First-principles data

TiP2Se6 (space group R3); r2SCAN+rVV10; volume of the conventional unit cell (hexagonal axes): 695.2 Å³; number of atoms in the cell: 27; volume per atom: 25.75 Å³
TiSnO4 (space group P312); LDA+U (remark: doubtful: it relaxed to a cell whose proportions differ from the given one's by over 8%); volume of the conventional unit cell: 265.1 Å³; number of atoms in the cell: 12